Simulation summary

PET-OMAD-S (machine-learned potential) gives In3GaPSb3 (space group Pmm2) a unit-cell volume (8 atoms) of 244.6 Å³.
GGA-PBEsol gives Li2MgSiS4 (space group I-4) a unit-cell volume of 323.2 Å³ and a number of atoms in the cell of 16.
LDA predicts that Ru7Si2O12 (space group C2/c) has a unit-cell volume (84 atoms) of 852.2 Å³.
rev-vdW-DF2 gives MoReS4 (space group Pmma) a unit-cell volume of 211.1 Å³ and a number of formula units Z of 2.
r2SCAN0 predicts that SnSiO3 (space group P2/c) has a unit-cell volume (60 atoms) of 882.6 Å³.
GGA-PBE predicts that PbZn3SeSTe2 (space group Cm) has a unit-cell volume (Z = 2) of 451.9 Å³.
r²SCAN predicts that YRh2Al3 intermetallic (space group P6/mmm) has a unit-cell volume (18 atoms) of 306.7 Å³ and a volume per atom of 17.04 Å³.
r²SCAN predicts that cadmium zinc telluride (Cd5Zn2Te7) (space group R3m) has a unit-cell volume (hexagonal axes) of 1399 Å³ and a number of atoms in the cell of 42.
MACE-MPA-0 (machine-learned potential) gives indium gallium aluminum oxide (In2GaAlO4) (space group P-31m) a unit-cell volume of 310.3 Å³ and a number of formula units Z of 3.
r2SCAN-L predicts that copper sulfide (Cu3S2) (space group R32) has a unit-cell volume (hexagonal axes) of 229.4 Å³ and a number of atoms in the cell of 15.
LDA predicts that MoCo2CuAl4 intermetallic (space group R-3m) has a unit-cell volume (hexagonal axes, 24 atoms) of 296.2 Å³.
PET-OMat-S (machine-learned potential) predicts that magnesium cobalt palladium boride (MgCoPd2B) (space group P4/mmm) has a unit-cell volume of 67.34 Å³ and a number of formula units Z of 1.
r²SCAN predicts that silver copper oxide (AgCu3O2) (space group P2) has a unit-cell volume (Z = 2) of 167.8 Å³.
r²SCAN gives lanthanum gallium tungsten oxide (LaGaWO6) (space group P312) a unit-cell volume of 119.7 Å³ and a number of atoms in the cell of 9.
PET-OMat-S (machine-learned potential) gives Y2PtPdBi2 intermetallic (space group R3m) a unit-cell volume (hexagonal axes) of 459.6 Å³, a number of atoms in the cell of 18 and a volume per atom of 25.54 Å³.
GGA-PBE gives scandium indium gallium nitride (Sc3InGa2N6) (space group C2/m) a unit-cell volume (Z = 2) of 270.7 Å³.
MACE-MPA-0 (machine-learned potential) predicts that GaAsO4 (space group C222_1) has a unit-cell volume of 409.0 Å³, a number of atoms in the cell of 24 and a volume per atom of 17.04 Å³.
MACE-MPA-0 (machine-learned potential) gives lead oxide (PbO2) (space group Pnnm) (remark: doubtful) a unit-cell volume of 89.20 Å³ and a number of formula units Z of 2.
r²SCAN gives La3Pd2Cu3 intermetallic (space group P-62m) a unit-cell volume (8 atoms) of 175.5 Å³.
r2SCAN+U predicts that LiCoPO4 (space group Pna2_1) has a unit-cell volume (28 atoms) of 334.3 Å³.
GGA-PBEsol predicts that TaCr2Mo8 (space group C2/m) has a unit-cell volume of 326.1 Å³ and a number of atoms in the cell of 22.
r2SCAN+rVV10 gives rubidium barium lanthanum telluride (RbBa2LaTe4) (space group P2/m) a unit-cell volume of 329.3 Å³ and a number of formula units Z of 1.
r2SCAN+U predicts that Li2MnSiO4 (space group Pc) has a unit-cell volume of 170.2 Å³, a number of atoms in the cell of 16 and a volume per atom of 10.64 Å³.
GGA-PBEsol gives TaNbZn2 intermetallic (space group P4/mmm) a unit-cell volume of 61.96 Å³ and a number of atoms in the cell of 4.
r²SCAN predicts that AlB2-type NbB2 (space group P6/mmm) has a unit-cell volume (3 atoms) of 27.69 Å³.
r2SCAN+U gives lithium nickel tantalum oxide (Li4NiTaO6) (space group C2) a unit-cell volume of 213.8 Å³ and a number of formula units Z of 2.
GGA-PBEsol predicts that francium strontium fluoride (FrSrF3) (space group Pm-3m) has a unit-cell volume (Z = 1) of 107.7 Å³.
r2SCAN+rVV10 predicts that LiOH·H2O (space group C2/m) has a unit-cell volume (Z = 4) of 175.7 Å³.
GGA-PBEsol gives SnGe4O5 (space group C2/m) a unit-cell volume of 281.2 Å³, a number of formula units Z of 2 and a volume per atom of 14.06 Å³.
r²SCAN gives nickel iridium silicide (NiIr5Si4) (space group P3m1) a unit-cell volume (Z = 1) of 145.0 Å³ and a volume per atom of 14.50 Å³.
GGA-PBEsol gives strontium titanium niobium oxide (Sr2TiNbO6) (space group P4/mmm) a unit-cell volume of 124.1 Å³ and a number of formula units Z of 1.
GFN1-xTB (tight binding) gives zinc-blende AlAs (space group F-43m) a unit-cell volume (Z = 4) of 173.7 Å³.